calcium ruthenium silicide (CaRuSi3) (space group No. 107) by DFT-r2SCAN -> bulk modulus 111 GPa
La-Ir-Zn compound LaIrZn2 (space group No. 63) by DFT-r2SCAN -> bulk modulus 78 GPa
Ba-Sc-In compound BaScIn (space group No. 129) by DFT-r2SCAN -> bulk modulus 32 GPa
Pd5Ag4 (space group I4/mmm) by MACE-MPA-0 (machine-learned potential) -> bulk modulus 114 GPa
Ca-Ir-Zn-In compound Ca2Ir2ZnIn3 (space group No. 8) by DFT-r2SCAN -> bulk modulus 69 GPa
Hf-Cr-Ir compound Hf2Cr3Ir (space group No. 194) by DFT-r2SCAN -> bulk modulus 141 GPa
NaTcO(AsO4) (space group No. 33) by DFT-r2SCAN -> bulk modulus 62 GPa
Zr3Mn8In (space group P3m1) by DFT-r2SCAN -> bulk modulus 77 GPa